First-principles data

Within DFT-PBEsol, Cu2Al (P-3m1) is found to have a unit-cell volume of 73.54 Å³ and a number of atoms in the cell of 6.
Within HSE12s, Au4In5Sn3 (I-42m) is found to have a unit-cell volume of 583.4 Å³, a number of formula units Z of 2 and a volume per atom of 24.31 Å³.
Within DFT-r2SCAN, Ta4Nb2MoWCo4 (Amm2) is found to have a unit-cell volume of 359.1 Å³, a number of atoms in the cell of 24 and a volume per atom of 14.96 Å³.
Within r2SCAN+rVV10, CsRbSrI4 (I4mm) is found to have a unit-cell volume (Z = 2) of 744.8 Å³ and a volume per atom of 53.20 Å³.
beta-tin(IV) nitride was studied in DFT-PBE, where its unit-cell volume (Z = 2) equals 245.9 Å³.
Within SevenNet-0 (machine-learned potential), Zr3GeO8 (Pmmm) is found to have a unit-cell volume of 150.1 Å³ and a number of atoms in the cell of 12.
Within PBEsol+D3(BJ), B1 zinc(II) oxide is found to have a unit-cell volume (Z = 4) of 76.10 Å³ and a volume per atom of 9.512 Å³.
Within DFT-PBEsol, LiSn (Pm-3m) is found to have a unit-cell volume of 39.22 Å³, a number of atoms in the cell of 2 and a volume per atom of 19.61 Å³.